compound & method & shear modulus [GPa] & Young's modulus [GPa] & lab value \\
\hline
bcc Co & r2SCAN & 104 & 267 & Co (P63/mmc): shear modulus 75 GPa; Co (hcp, P63/mmc): Young's modulus 207 GPa \\